First-principles data

At the r2SCAN+rVV10 level, monoclinic Bi2Cs3 (C2/c, #15) shows an elastic constant (C11) of 18.3 GPa, an elastic constant (C12) of 10.9 GPa, an elastic constant (C13) of 6.1 GPa, an elastic constant (C22) of 15.8 GPa, an elastic constant (C23) of 11.2 GPa and an elastic constant (C33) of 21.1 GPa.
At the r2SCAN+rVV10 with HSE06 band edges level, the point defect V(S) in trigonal tungsten sulfoselenide (WSeS) (P-3m1, #164) (crystallographic site 2d, x/a = 1/3, y/b = 2/3, z/c = 0.94) shows a unpaired electrons (charge 0) of 0.00, a unpaired electrons (charge -1) of 1 and a unpaired electrons (charge -2) of 0.00.
At the r2SCAN+rVV10 and r2SCAN level, monoclinic ordered ZnSnSb0.5P1.5 (C2, #5) shows a mean electronic permittivity of 12.33.
At the r2SCAN+rVV10 level, rhombohedral SnGeS3 (R-3, #148) (remark: doubtful: it relaxed to a cell whose proportions differ from the given one's by over 8%) shows a bulk modulus of 31 GPa.